Computed values

formula & space group & case & functional & remark & result \\
\hline
KCd4AsP2 & R-3m, rhombohedral & - & r²SCAN+rVV10 & - & K 3p orbital occupancy per atom 6.0; occupied K 3p band center relative to the valence band maximum -14.33 eV; Cd 4d orbital occupancy per atom 10; occupied Cd 4d band center relative to the valence band maximum -8.92 eV; As 4s orbital occupancy per atom 1.9; occupied As 4s band center relative to the valence band maximum -10.90 eV \\
alpha-Al2O3 & R-3c, rhombohedral & carbon–yttrium defect pair (C_Al–Y_Al) & PBE0 & C_Al–Y_Al(-3) can rearrange into a lower defect; C_Al–Y_Al(-3) is lower with its parts further apart; C_Al–Y_Al(-3) has rearranged away from the named sites; the host may rearrange around C_Al(-3) & binding energy ((C_Al–Y_Al)′′′ formed from C_Al′′′ + Y_Al^×, > 0 is attractive) 0.70 eV \\